Simulation summary

Compound; Space group; Theory; Film k at 248 nm; Film n at 248 nm
B2La5N5Ni2; I4/mmm, no. 139; r2SCAN, with independent particles; 1.06; 2.49